Computed values

crystal & functional & change in stacking fault energy per unit solute concentration [mJ/m² per at.%] & stacking fault energy at zero solute concentration [mJ/m²] & volume change per solute atom [Å3] \\
\hline
dilute alloy of La in Cu & DFT-r2SCAN & -7.97 & 51.1 & 22.4 \\
Li in Cu & DFT-r2SCAN & -1.20 & 51.1 & 0.374 \\